Compound; Symmetry; Theory; Remark; Result
L21 AlZr₂Ti; -; PBE; not the ground state; net moment per formula unit 1.93 μB
GdCr4Si2; P42/mnm; PBE+U; another spin order may be lower; magnetic moment 7.15 μB per formula unit
VLaI₅O₁₆; P2₁/c, No. 14; r2SCAN+D3; -; total spin moment per formula unit 1.00 μB
CuPdTe4; P2/m; r2SCAN+rVV10; -; net moment 0.00 μB/formula unit
Co₅V; Cmmm, No. 65; r2SCAN; doubtful; net magnetic moment per formula unit 6.42 μB
BiAgO₂; P2₁/m, No. 11; r2SCAN+D4; -; net magnetic moment 0.00 μB/formula unit
Rh₂CaGe₂; I4/mmm, No. 139; r2SCAN; -; total spin moment 0.00 μB/formula unit
Pr3Sb2Te; Immm; r2SCAN+rVV10; 4f moments left out; net moment per formula unit 0.00 μB
ScSbSe2S; Pnma; r2SCAN; -; total spin moment per formula unit 0.00 μB
CaHSeI; C2/m, No. 12; r2SCAN+rVV10; -; total magnetic moment 0.00 μB per formula unit
AlCuO₂; P4₁2₁2, No. 92; HSE06; -; magnetic moment 0.00 μB/formula unit
MgNiO2; R-3m; PBEsol; other calculations of this phase find no net moment; total spin moment 2.0 μB/formula unit
NbDyN₂; P6₃/mmc, No. 194; r2SCAN; 4f moments left out; magnetic moment 0.00 μB per formula unit
Sc₂Ge; Pmma, No. 51; r2SCAN; the magnetic order is undecided; net magnetic moment 0.00 μB per formula unit
Rh₅PdCe₂B₂; I4/mmm, No. 139; PBEsol; another spin order may be lower; magnetic moment 0.97 μB per formula unit
Hg₂AuRh₃Y₂; P-4m2, No. 115; r2SCAN+rVV10; -; magnetic moment per formula unit 0.00 μB